Simulation summary

r²SCAN+rVV10 run on Tl3Th2PuTe6 (space group C2/m, no. 12) finished: mean Bader basin volume (Tl) = 32.0 Å³, mean Bader basin volume (Th) = 25.3 Å³, mean Bader basin volume (Pu) = 24.7 Å³, mean Bader basin volume (Te) = 42.5 Å³
r²SCAN run on LaPd2Au (space group R-3m, no. 166) finished: mean Bader basin volume (La) = 21.2 Å³, mean Bader basin volume (Pd) = 20.3 Å³, mean Bader basin volume (Au) = 23.3 Å³
r²SCAN run on YWMnSi2 (space group I-4m2, no. 119) finished: mean Bader basin volume (Y) = 14.9 Å³, mean Bader basin volume (W) = 19.3 Å³, mean Bader basin volume (Mn) = 12.8 Å³, mean Bader basin volume (Si) = 19.1 Å³
r²SCAN+U run on Na3Fe(AsO4)(BO3) (space group P2_1/m, no. 11) finished: mean Bader basin volume (Na) = 8.7 Å³, mean Bader basin volume (Fe) = 7.9 Å³, mean Bader basin volume (B) = 1.8 Å³, mean Bader basin volume (As) = 7.7 Å³, mean Bader basin volume (O) = 16.5 Å³